Simulation summary

We ran r2SCAN+U on RbVF4 (space group Cmmm, #65) and found that its modulus of rigidity is 12.7 GPa, its Young's modulus (Y) is 35.4 GPa, its negative ratio of transverse to axial strain is 0.39, its calculated density is 3.61 g cm⁻³, its bulk modulus of elasticity is 52.8 GPa and its universal elastic anisotropy (AU) is 24.
We ran r2SCAN with HSE06 band edges on a S interstitial in Cd2ZnS3 (space group Imm2, #44) and found that its (2+/+) level relative to the valence band maximum is 0.19 eV, its (2+/+) level's depth below the conduction band minimum is 2.18 eV, its (+/0) level relative to the valence band maximum is 0.48 eV and its (+/0) level's depth below the conduction band minimum is 1.88 eV.
We ran r2SCAN meta-GGA on HfTi2Zn3 (space group P-3m1) and found that its unscreened Drude plasma energy is 2.06 eV, its energy of the lowest-lying plasmon is 15.46 eV, its −Re(ε)/Im(ε) at a wavelength of 633 nm is 0.01, its opaque-surface solar absorptance α_sol is 45 %, its visible light transmission (VLT) through a 10 nm film is 23 % and its spectral width of the hyperbolic regime is 0.00 eV.
We ran DFT (PBEsol) on NiAg4 (space group I4/mmm, #139) and found that its enthalpy of formation is 0.11 eV/atom.
When ZnGaAl3 (space group P21/m) is calculated with r2SCAN meta-GGA, the density of states at the Fermi level is 0.37 per eV per atom.
We ran r2SCAN meta-GGA on MgAu12In3 (space group P4/mmm, #123) and found that its DOS at EF with SOC is 0.31 per eV per atom.
When Al5C3N (space group P63mc, #186) is calculated with r2SCAN meta-GGA, the static dielectric constant κ is 14.0.
We ran MACE-MPA-0+D3(BJ) (machine-learned potential) on CsKSn2O3 (space group C2, #5) and found that its lowest zone-center optical phonon frequency (negative if imaginary) is 44.76 cm⁻¹.
When Cs2PbF6 (space group P-3m1) is calculated with vdW-DF3-opt2, the enthalpy of formation is -2.55 eV/atom.
When Te(10-10) (P3121) deposited on YCrO3(100) (Pnma) is calculated with r2SCAN+rVV10, the interfacial work of separation is 0.51 J/m^2, the closest atomic contact across the interface is 2.52 angstrom and the interfacial dipole shift is 0.03 eV.
We ran r2SCAN meta-GGA on Ba3Zn2Ga4 (space group C2/m, #12) and found that its volume is 27.5 A^3/atom.
We ran r2SCAN meta-GGA on Na2ZnSi3O8 (space group P21, #4) and found that its stiffness coefficient c44 is 26.0 GPa, its stiffness coefficient c55 is 33.6 GPa, its stiffness coefficient c66 is 51.5 GPa, its stiffness coefficient c15 is -7.9 GPa, its stiffness coefficient c25 is -3.0 GPa and its stiffness coefficient c35 is -5.3 GPa.